{"formula": "Hg2SO4", "sg": "P2/c", "xc": "r2SCAN+D4", "inter-chain binding energy per unit length [meV/Å]": 236, "dispersion-uncorrected chain binding energy Eb [meV/Å]": 176}
{"formula": "BiTaBr2F6", "sg": "C2", "xc": "r2SCAN+rVV10", "inter-chain binding energy per unit length [meV/Å]": 171}